DFT results

[r2SCAN+rVV10] potassium tetrachlorochromate(II) [P4/mmm]: calculated density = 2.24 g/cm3, E_compound − E_competing phases = 26 meV/atom, E_coh = 3.48 eV per atom
[r2SCAN+rVV10] ordered K0.5Na2.5Bi [P4/mmm]: calculated density = 4.17 g/cm3, E_compound − E_competing phases = 8 meV/atom, E_coh = 1.96 eV per atom
[BEEF-vdW] CaReO3 [R-3c]: calculated density = 7.49 g/cm3
[PBEsol] ScRh3B2 [P-62m]: calculated density = 8.40 g/cm3, total DOS at the Fermi energy = 0.40 per eV per atom
[r²SCAN] Sr2InRuO6 [P21/c]: calculated density = 6.21 g/cm3, E_compound − E_competing phases = -19 meV/atom, E_coh = 5.15 eV per atom
[r2SCAN+rVV10] Mg5ZnP2N2 [I422]: calculated density = 3.27 g/cm3, E_compound − E_competing phases = 87 meV/atom, E_coh = 3.52 eV per atom
[r²SCAN] NaSrP [P-62m]: calculated density = 3.10 g/cm3, E_compound − E_competing phases = -82 meV/atom
[r2SCAN+D4] kaolinite Al2Si2O5(OH)4: calculated density = 2.64 g/cm3, E_compound − E_competing phases = 8 meV/atom [experiment: density 2.594 g/cm³ (kaolinite, 298 K, X-ray density)]
[r2SCAN+U] cobalt(II) metavanadate [I4/mmm]: calculated density = 1.75 g/cm3, E_compound − E_competing phases = 39 meV/atom
[r2SCAN+U] Li2MnTiO4 [C2]: calculated density = 3.90 g/cm3, E_compound − E_competing phases = 56 meV/atom
[r2SCAN+rVV10] LiYCl2 [P63/mmc]: calculated density = 3.58 g/cm3, E_compound − E_competing phases = 151 meV/atom, E_coh = 3.99 eV per atom
[r²SCAN] FePd3H [Pm-3m]: calculated density = 10.29 g/cm3, E_compound − E_competing phases = 15 meV/atom, E_coh = 3.99 eV per atom, total DOS at the Fermi energy = 0.26 per eV per atom
[PBEsol] PdGe [Pm-3m]: calculated density = 9.79 g/cm3, total DOS at the Fermi energy = 0.44 per eV per atom
[r2SCAN+rVV10] Ca3AlAs3 [Pnma]: calculated density = 3.63 g/cm3, E_compound − E_competing phases = -28 meV/atom, E_coh = 4.07 eV per atom
[r2SCAN+rVV10] K4In13Bi10 [I-43m]: calculated density = 6.35 g/cm3, E_compound − E_competing phases = 14 meV/atom, E_coh = 2.53 eV per atom, total DOS at the Fermi energy = 0.23 per eV per atom
[r²SCAN] half-Heusler NbIrSn: calculated density = 11.24 g/cm3, E_compound − E_competing phases = -241 meV/atom, E_coh = 6.26 eV per atom